Crystal; Space group; Case; Theory; Remark; Net magnetic moment [μB/atom]
cubic antiperovskite Ba₃SnO; -; -; r²SCAN; -; 0.0
Th₂PuSe₃; P3̄m1; -; r2SCAN+rVV10; -; 0.0
Tl₂Sc₂USe₆; C2/m; -; r2SCAN+rVV10; -; 0.2
Ti₂O₃(TeO₃); P1; -; r2SCAN+rVV10; -; 0.0
Li₆MnO₄; P4̄2m; -; r2SCAN+U; -; 0.0
Ra₂U₂O₇; Cmcm; -; r2SCAN+U; -; 0.0
UPt; R-3m; (11-20) surface, 8.5 Å film; r²SCAN; doubtful: the cell isn't fully relaxed; 1.4
MoMnIr2; P4/mmm; -; v2-sregTM; doubtful; 0.3